Computed values

CdPbTa2O7 (Imma)
functional: DFT-r2SCAN
cell volume V (44 atoms): 591.0 Å³

IrO2 (P42/mnm)
functional: PET-OMat-S (machine-learned potential)
cell volume V (Z = 2): 65.82 Å³
volume per atom: 10.97 Å³

MnFe4Ni15 (P4/mmm)
functional: PET-OMat-S (machine-learned potential)
cell volume V: 221.3 Å³
number of formula units Z: 1

Ga4As3Sb (Pmm2)
functional: DFT-r2SCAN
cell volume V: 193.6 Å³
number of atoms in the cell: 8

MgHf3C4 (Pm-3m)
functional: SCAN
cell volume V (8 atoms): 97.93 Å³

KCd(CO3)F (P-6)
functional: DFT-r2SCAN
cell volume V (7 atoms): 101.2 Å³

V9Te8 (P1)
functional: r²SCAN+rVV10
cell volume V (17 atoms): 384.0 Å³
volume per atom: 22.59 Å³

Cd10Ga3O16 (R-3m)
functional: DFT-r2SCAN
cell volume V (hexagonal axes, 87 atoms): 1125 Å³

GaAlP2 (Cm)
functional: DFT-PBEsol
cell volume V: 486.9 Å³
number of atoms in the cell: 24

MoRh (Pmma)
functional: HSEsol
cell volume V: 167.5 Å³
number of formula units Z: 6

Y3Ni4Ge4 (Immm)
functional: MACE-MPA-0 (machine-learned potential)
cell volume V (Z = 2): 376.5 Å³

Ac3MgIr (R3m)
functional: r²SCAN+rVV10
cell volume V (hexagonal axes, 75 atoms): 2494 Å³